First-principles data

Calculations on CaMg4Au2 (P4_2/mnm) with r²SCAN yield a N(E) within ~0.4 eV of E_F of 0.393 states/eV per atom. Calculations on a substitutional Sn impurity at the Fe site in B2 iron monoaluminide (substituted fraction x = 1/16) with r²SCAN (remark: doubtful: the cells may be in different spin or electronic states, so their differences needn't come from the stated change) yield a N(E) within ~0.4 eV of E_F of 0.694 states/eV per atom, a spin polarization P close to the Fermi level of -60.76 %, a net spin magnetization integrated over the cell of 18.29 μ_B and a maximum spin magnetic moment on a single atom of 2.276 μ_B. With AM05, we obtain for RuCoSi4 (R-3m) (pressure: 20 GPa) a N(E) within ~0.4 eV of E_F of 0.352 states/eV per atom. With EV93, we obtain for HfTiZr2O2 (Pm) (Pm order with 46% unlike pairs) a N(E) within ~0.4 eV of E_F of 0.358 states/eV per atom.